DFT results

compound & symmetry & system & method & remark & result \\
\hline
Zn$_2$TaN$_3$ & Cmc2$_1$, #36 & nitrogen monovacancy, site 8b at 0.16 0.17 0.38, in equilibrium with the phases into which the crystal would decompose & r2SCAN with HSE06 band edges & - & defect formation energy E^f for a mid-gap Fermi level 2.06 eV \\
ZnTeO$_4$ & Pbcn, #60 & temperature: 300, mass of: Zn, mass: 24.3 & Boltzmann equation in r2SCAN, with Zn's mass set to 24.3 & - & Tr(κ$_{ph}$)/3 at T = 300 K from the phonon Boltzmann equation at the r2SCAN level, with one atomic species assigned a different mass 4.54 W m⁻¹ K⁻¹; maximum directional κ$_L$ at 300 K from the r2SCAN phonon Boltzmann transport equation with one element's mass modified 5.53 W m⁻¹ K⁻¹; smallest principal component of the lattice thermal conductivity tensor at 300 K from the Boltzmann transport equation with r²SCAN and a modified mass for one element 3.59 W m⁻¹ K⁻¹; ratio of maximum to minimum directional lattice thermal conductivity at 300 K from the Boltzmann transport equation with r2SCAN and an altered atomic mass for one element 1.54; mean phonon thermal conductivity of the isotopically pure crystal at 300 K from the Boltzmann transport equation in r2SCAN, with the mass of one element altered 4.59 W m⁻¹ K⁻¹; r²SCAN BTE mode-averaged phonon linewidth normalized by frequency at 300 K with mass substitution on one element 2.28 % \\
γ-Ca$_2$SiO$_4$ & Pnma, #62 & (101) face & DFT-r2SCAN & - & surface energy γ 1.2 J m-2 \\
SrSi6N8 & Imm2 & S on N's site, site 4c at 0.21 0 0.56, in the growth that favours it most & r2SCAN with HSE06 band edges & further charges may be stable & formation energy at the VBM for charge state +1 0.08 eV \\
SrIrGa$_5$ & P4/mmm, #123 & - & DFT-r2SCAN & - & σ$_{abs}$/V for a small spherical nanoparticle in water at λ = 400–700 nm 17 μm²/μm³; σ$_{abs}$/V for a small spherical nanoparticle in water at λ = 700–1350 nm 4.0 μm²/μm³ \\
TiCu$_2$Al$_3$ & Pm, #6 & - & DFT-r2SCAN & - & unit-cell parameter a 4.208 Å; lattice constant b 3.022 Å; c-axis lattice parameter 6.861 Å; D$_{calc}$ 5.000 g/cm^3; mean NN distance 2.570 Å; conventional-cell β 103.0 degrees \\
ScCu2Ni2In & P-4m2 & - & DFT-PBEsol & - & cell volume per atom 14 Å3/atom \\
AcCrTeO$_6$ & P312, #149 & - & r2SCAN+U & - & V$_{zz}$ at the Te nucleus 2.49 ×10²¹ V/m²; η of the EFG at Te 0.05; V$_{zz}$ at the O nucleus 9.57 ×10²¹ V/m²; η of the EFG at O 0.51; O quadrupolar coupling magnitude 5.93 MHz; highest O NQR frequency 1.70 MHz \\
TiVS3 & R-3 & - & DFT-r2SCAN & - & bandgap pressure coefficient α$_P$ -31.7 meV/GPa; computed dE_g/d ln V 2.89 eV; computed V(∂E$_g$^dir/∂V) 2.89 eV; log-log slope of magnetic moment versus volume 1.00; bulk modulus 91.2 GPa \\
NiGeTe$_4$ & P2/m, #10 & - & r2SCAN+rVV10 & - & mean Bader atomic volume of nickel 12.4 Å3; mean Bader atomic volume of germanium 17.0 Å3; mean Bader atomic volume of tellurium 31.0 Å3 \\
Ni$_4$BPb & P4/mmm, #123 & - & DFT-PBEsol & - & N(E) within ~0.2 eV of E$_F$ 0.649 states/eV per atom; VRH shear modulus G 47.75 GPa; polycrystalline Young's modulus (Hill) 130.2 GPa; c$_{11}$ 217.7 GPa; c$_{12}$ 181.2 GPa; c$_{13}$ 98.02 GPa \\
Ni$_8$Pt$_2$Si & C2/m, #12 & - & DFT-r2SCAN & - & mean Bader atomic volume of nickel 10.3 Å3; mean Bader atomic volume of platinum 16.2 Å3; mean Bader atomic volume of silicon 10.9 Å3 \\
BiCrTiO$_6$ & P4$_2$nm, #102 & at 300 K & r2SCAN+U & - & cubic-to-harmonic force ratio in percent at classical thermal displacements 14; percentage of the inverse lifetime of heat-carrying phonons due to four-phonon collisions 4; wave-like tunneling share of κ$_L$ in percent 4 \\
LaCoAsN & P4/nmm, #129 & - & DFT-r2SCAN & - & V$_{zz}$ at the N nucleus 3.50 ×10²¹ V/m²; η of the EFG at N 0.00; N quadrupolar coupling magnitude 1.73 MHz; highest N NQR frequency 1.30 MHz \\
Y$_4$P$_3$Bi & Pm$\bar{3}$m, #221 & at 1 GPa & DFT (LDA) & - & cell volume per atom 23 Å3/atom \\
Ba$_7$Bi$_3$O$_2$ & I4/mmm, #139 & (101) face, BaO-terminated, with Ba beneath and, on the other side, Ba-terminated, with Bi beneath & r2SCAN+rVV10 & - & average surface formation energy 0.55 J m-2; average of the principal surface stresses (mean of both faces, tension positive) 0.7 N/m \\
monoclinic HfO$_2$ & P2$_1$/c, #14 & interstitial copper atom, in the growth that favours it most & r2SCAN with HSE06 band edges & further charges may be stable & defect formation energy E^f for a mid-gap Fermi level 2.65 eV \\
K2U2ZrSe6 & C2/m & - & r2SCAN+rVV10 & - & N_6d(E$_F$) of U in states/(eV·U atom) 0.061; N_5f(E$_F$) of U in states/(eV·U atom) 0.35; N_4d(E$_F$) of Zr in states/(eV·Zr atom) 0.12; N_4p(E$_F$) of Se in states/(eV·Se atom) 0.025 \\
MgGeP2O8 & C2/m & neutral Mg-on-Ge antisite, 48-atom cell & DFT-r2SCAN & - & mean outward NN displacement Δr around the defect 0.146 Å; largest displacement of a host atom 0.185 Å \\
Zr2Pd4ZnAl & P-3m1 & - & DFT-r2SCAN & - & N_4d(E$_F$) of Zr in states/(eV·Zr atom) 1.11; N_4d(E$_F$) of Pd in states/(eV·Pd atom) 0.16; N_3d(E$_F$) of Zn in states/(eV·Zn atom) 0.010; N_3p(E$_F$) of Al in states/(eV·Al atom) 0.71 \\
ZrAuIn & F$\bar{4}$3m, #216 & - & DFT-r2SCAN & - & formation energy per atom -0.6 eV/atom \\
Nb$_4$Co$_5$Sb$_5$ & I$\bar{4}$, #82 & - & r2SCAN shifted to the HSE06 gap & - & computed onset energy in excess of the band gap E$_g$ 0.37 eV; optical absorption edge at 10 μm⁻¹ (direct transitions only) 2.06 eV; α at 589 nm (direct transitions only) 12 per μm; ideal solar cell efficiency for a 0.5 μm thick absorber with direct absorption only 19.7 % \\
KInBr$_3$ & P$\bar{3}$, #147 & - & DFT-HSE06 & - & computed direct gap E$_g$^dir 3.38 eV; computed E$_{gap}$ with SO coupling 3.31 eV \\
Ti$_3$TeO$_8$ & P1, #1 & p-type carriers & r2SCAN + spin-orbit coupling & The holes are so heavy that they may hop rather than move in bands, which the calculation assumes & S at carrier concentration 1e+18 cm⁻³ and T = 900 K 778 μV K⁻¹; S at carrier concentration 1e+19 cm⁻³ and T = 900 K 580 μV K⁻¹; S at carrier concentration 1e+20 cm⁻³ and T = 900 K 380 μV K⁻¹; S at carrier concentration 1e+21 cm⁻³ and T = 900 K 175 μV K⁻¹ \\
Sr6Rh5O15 & R32 & - & r2SCAN shifted to the HSE06 gap & - & static refractive index n(0) 2.65; high-frequency dielectric constant 7.05; birefringence Δn at long wavelengths 1.200; Δn at 589 nm 1.092; optical absorption edge at 1 μm⁻¹ (direct transitions only) 1.61 eV; computed onset energy in excess of the band gap E$_g$ 0.07 eV \\
GaSnTaO6 & P-31c & - & DFT-r2SCAN & - & shear modulus μ 105 GPa; Young modulus 272 GPa; Poisson ratio (ν) 0.29; D$_{calc}$ 7.75 g/cm^3; bulk modulus 214 GPa; universal elastic anisotropy (A$_U$) 0.14 \\
La$_2$Rh$_4$IrB$_4$ & Fmmm, #69 & - & DFT-r2SCAN & - & worst-axis ρ$_{0λ}$ 47.8 ×10⁻¹⁶ Ω m² \\
Co$_2$Pd & P$\bar{3}$m1, #164 & - & DFT-r2SCAN & - & free-carrier plasma frequency 6.60 eV; Fermi velocity v$_F$ (rms) 5.08 ×10⁵ m/s; ρ$_{0λ}$ product 7.29 ×10⁻¹⁶ Ω m²; smallest principal plasma frequency 5.64 eV; largest principal plasma frequency 7.03 eV; resistivity–mean free path product along the best axis 6.09 ×10⁻¹⁶ Ω m² \\
La$_2$RhZn & P2$_1$/m, #11 & - & DFT-r2SCAN & - & stiffness matrix element C$_{11}$ 66.7 GPa; stiffness matrix element C$_{12}$ 40.0 GPa; stiffness matrix element C$_{13}$ 36.5 GPa; stiffness matrix element C$_{22}$ 86.2 GPa; stiffness matrix element C$_{23}$ 56.6 GPa; stiffness matrix element C$_{33}$ 80.7 GPa \\
TiWMo2Co12 & P-6m2 & - & EAM (force field) & - & cell volume per atom 12 Å3/atom \\
KMn2O4 & P-1 & - & r2SCAN+U & - & shear modulus μ 45.4 GPa; Young modulus 115 GPa; Poisson ratio (ν) 0.27; D$_{calc}$ 3.74 g/cm^3; bulk modulus 78.7 GPa; universal elastic anisotropy (A$_U$) 2.3 \\
Zn$_3$(PO$_4$)$_2$·H$_2$O & P2$_1$/c, #14 & - & r2SCAN shifted to the HSE06 gap & - & static refractive index n(0) 1.63; high-frequency dielectric constant 2.66; RI at 589 nm 1.64; birefringence Δn at long wavelengths 0.014; Δn at 589 nm 0.014; Abbe value 71 \\